| Formula | Space group | Theory | Remark | Net magnetic moment [μB/formula unit] |
|---|---|---|---|---|
| Zn4SiN4 | P4_2/nmc | r2SCAN | - | 0.00 |
| gallium germanide Ga5Ge3 | P6/mmm | r2SCAN | - | 0.00 |
| Fe3Co4Pd3 | P3m1 | optB86b-vdW | another spin order may be lower | 15.72 |
| rubidium calcium neptunium oxide Rb2CaNpO6 | Fm-3m | r2SCAN | - | 1.0 |